crystal, space group, method, result
ordered Cs0.5Na0.5S, Imm2, DFT-r2SCAN, volume of the unit cell 301.9 Å³; number of atoms in the cell 8
TiPdAu, I4mm, DFT-r2SCAN, volume of the unit cell 96.04 Å³; number of atoms in the cell 6
AgAu2PS4, I-42m, DFT-PBEsol, volume of the unit cell 328.9 Å³; number of atoms in the cell 16; volume per atom 20.55 Å³
Sr3Bi2, R-3, DFT-PBEsol, "volume of the unit cell (hexagonal axes, 45 atoms) 1751 Å³"